Formula, Theory, Remark, Refractive index at 1550 nm
a-GeSbTe (atomic ratio Ge:Sb:Te = 25:43:32), r2SCAN with HSE06's shift, a learned potential made the glass, 5.680
a-GaAsSe (atomic ratio Ga:As:Se = 17:23:60), r2SCAN with HSE06's shift, a learned potential made the glass, 2.747